When C14H26CoO6 in #2 is calculated with r2SCAN+rVV10, the band-gap shift per unit pressure is 0.1 meV/GPa, the calculated band gap volume deformation potential is 0.00 eV, the calculated derivative of the smallest direct gap with respect to ln V is -0.08 eV, the logarithmic derivative of the magnetic moment with respect to volume is 0.00 and the incompressibility K is 12.6 GPa.

We ran r²SCAN on ZnCr2Se2S2 in #216 and found that its band-gap shift per unit pressure is 2.0 meV/GPa, its calculated band gap volume deformation potential is -0.17 eV, its logarithmic derivative of the magnetic moment with respect to volume is 0.40 and its incompressibility K is 85.0 GPa.